Formula; Space group; Case; Method; Remark; Result
SrBi₂Ta₂O₉(100) [Cmc2₁] on top of ZnAl₂Se₄(100) [I4̄]; -; -; r2SCAN+rVV10 with HSE06 band edges; -; "valence offset (film less substrate) -2.18 eV; conduction offset (film less substrate) -1.68 eV"
NpS₂I₂; C2/m; -; r2SCAN+rVV10; -; "electrons per atom (filled shells, Np 6d) 2.3; electrons per atom (filled shells, Np 5f) 4.0; band centre from the valence band top (filled shells, Np 5f) -0.77 eV; electrons per atom (filled shells, S 3p) 4.1; band centre from the valence band top (filled shells, S 3p) -2.97 eV; electrons per atom (filled shells, I 5p) 5.2"
BaAg₂F₈; I422; neutral missing Ag atom, 33-atom simulation cell; PBE0-1/3; doubtful; computed widest gap near the Fermi level 2.860 eV
Hf5Al3C; P63/mcm; -; DFT-r2SCAN; -; "field gradient Vzz (Al) 2.03 ×10²¹ V/m²; field gradient's asymmetry (Al) 0.32; quadrupole coupling size (Al) 7.18 MHz; highest NQR line (Al) 2.11 MHz; field gradient Vzz (C) -0.59 ×10²¹ V/m²; field gradient's asymmetry (C) 0.00"
SmMnTeO₆; Cc; -; r2SCAN+U shifted to the HSE06 gap; -; "refractive index at 589 nm (at 10° from c) 1.92; refractive index at 589 nm (along b) 2.00; refractive index at 589 nm (nearly perpendicular to the bc plane) 2.06"
Ti₃Pt₂Zn₂; Cmmm; -; DFT-r2SCAN; -; "log moment slope with log volume 0.98; hydrostatic bulk modulus 164 GPa"
Zr₄TeS₃; Pmm2; -; DFT-r2SCAN; doubtful: the cell and its end members may not have kept one structure; energy of mixing from ZrTe and ZrS in the Pnma structure 86.51 meV/atom
MgCu₈Sn₃; P3m1; -; DFT-r2SCAN; -; "mean Bader charge (Mg) 1.61 e; mean Bader charge (Cu) -0.24 e; mean Bader charge (Sn) 0.11 e"
SrCa₂N₂; P3̄m1; -; PBEsol on HSE06 bands+SOC; -; "electron mobility at 300 K (mean over directions) 156.6 cm²/(V s); electron mobility at 300 K (in the basal plane) 142.2 cm²/(V s); electron mobility at 300 K (along c) 185.5 cm²/(V s)"
Sc₂PtB₃C₃Bi; R3; temperature: 300; DFT-r2SCAN; -; lattice thermal conductivity along c at 300 K by the Boltzmann equation in r2SCAN 3.84 W/(m K)
Ge₄Se₃S; Pmn2₁; -; r2SCAN+SOC; The undoped crystal's own electrons and holes change the coefficient by 10 μV/K or more up to 10¹⁸ per cm³ at 900 K, and the second set's often at heavier doping and lower temperature too. Those values hang on the gap, and on giving electrons and holes the same relaxation time. r2SCAN usually makes a gap too narrow. HSE06 gives these bands a gap of 1.11 eV; "undoped carriers of each sign (600 K) 1.3e+16 per cm³; undoped carriers of each sign (900 K) 5.7e+17 per cm³"
Zr₂TaGe₂; P4/mbm; -; HISS; -; density of states within about 0.2 eV of the Fermi level 0.295 states/eV per atom